DFT results

Within PBEsol, for the best-conducting or the mean polarisation, CaMgPb₂ (P4/mmm, tetragonal) (wavelength: 633, thickness: 10) is found to have an Epl of the lowest plasmon mode (best-conducting or average polarization) of 11.69 eV.

Within r2SCAN+rVV10, for the best-conducting or the mean polarisation, AcTe₃S (P2₁/m, monoclinic) is found to have an Epl of the lowest plasmon mode (best-conducting or average polarization) of 13.13 eV.

YTeSe (P4/nmm, tetragonal) was studied in r2SCAN, for the best-conducting or the mean polarisation, where its Epl of the lowest plasmon mode (best-conducting or average polarization) equals 2.11 eV.

CuZnAl (P-3m1, trigonal) was studied in r2SCAN, for the best-conducting or the mean polarisation, where its Epl of the lowest plasmon mode (best-conducting or average polarization) equals 15.44 eV.

TlTe2 (I4/mmm) (wavelength: 633, thickness: 10) was studied in r2SCAN+rVV10, for the best-conducting or the mean polarisation, where its Epl of the lowest plasmon mode (best-conducting or average polarization) equals 2.90 eV.

Within PBEsol, for the best-conducting or the mean polarisation, SrCd₂In₂ (I4/mmm, tetragonal) (wavelength: 300, thickness: 10) is found to have an Epl of the lowest plasmon mode (best-conducting or average polarization) of 9.65 eV.

Tl₂ScSe₂ (R-3m, rhombohedral) (wavelength: 633, thickness: 10) was studied in PBE, for the best-conducting or the mean polarisation, where its Epl of the lowest plasmon mode (best-conducting or average polarization) equals 13.49 eV.

Sr₂Mg₁₁Cd₆ (R-3m, rhombohedral) was studied in r2SCAN, for the best-conducting or the mean polarisation, where its Epl of the lowest plasmon mode (best-conducting or average polarization) equals 9.74 eV.

Within PBE, for the best-conducting or the mean polarisation, 1T-lithium titanium disulfide (P-3m1, trigonal) (wavelength: 633, thickness: 10) is found to have an Epl of the lowest plasmon mode (best-conducting or average polarization) of 1.16 eV and an interband onset energy (interband ε₂ = 1, best-conducting or average polarisation) of 0.33 eV.

K3RhAs (P4/nmm) was studied in r2SCAN, for the best-conducting or the mean polarisation, where its Epl of the lowest plasmon mode (best-conducting or average polarization) equals 5.02 eV.

Within r2SCAN, for the best-conducting or the mean polarisation, Li4Pd3Bi3 (I-4m2) is found to have an Epl of the lowest plasmon mode (best-conducting or average polarization) of 2.56 eV.

Within r2SCAN+rVV10, for the best-conducting or the mean polarisation, SrZn₂Al₂ (I4/mmm, tetragonal) is found to have an Epl of the lowest plasmon mode (best-conducting or average polarization) of 12.72 eV.